First-principles data

Zr$_{6}$GaC$_{4}$ (space group No. 63) by r2SCAN meta-GGA → fraction of the positive contribution to thermal expansion canceled by modes with negative Grüneisen parameters at room temperature (r2SCAN) 0.00 %, r2SCAN full-QHA average linear CTE at room temperature 6.2 ppm/K
sodalite-type tetracalcium trialuminate by r2SCAN meta-GGA → fraction of the positive contribution to thermal expansion canceled by modes with negative Grüneisen parameters at room temperature (r2SCAN) 63 %, r2SCAN full-QHA average linear CTE at room temperature 1.5 ppm/K, thermal expansion mismatch (r2SCAN mean α$_{L}$ over 300–1000 K vs. 5 × 10⁻⁶/K) 1.95 ppm/K
NbPd$_{2}$ (space group No. 71) by r2SCAN meta-GGA → fraction of the positive contribution to thermal expansion canceled by modes with negative Grüneisen parameters at room temperature (r2SCAN) 0.00 %, r2SCAN full-QHA average linear CTE at room temperature 10.2 ppm/K
GdIrAl2 (space group No. 63) by r2SCAN meta-GGA → fraction of the positive contribution to thermal expansion canceled by modes with negative Grüneisen parameters at room temperature (r2SCAN) 0.00 %, r2SCAN full-QHA average linear CTE at room temperature 8.6 ppm/K